DFT results

[r²SCAN] potassium metagermanate (K2GeO3) [#36]: hole mass in the heaviest direction = 37.759 mₑ, holes' distance to the next band at their edge = 0.07 eV
[GGA-PBEsol] Au2AgIn [P3m1]: elastic constant C33 = 174.9 GPa, elastic constant C44 = 31.06 GPa, Drude plasma energy (mean over directions) = 6.589 eV, Drude plasma energy (in the basal plane) = 6.415 eV, Drude plasma energy (along c) = 6.924 eV, resistivity times mean free path, ρλ (mean over directions) = 12.93 10⁻¹⁶ Ω m²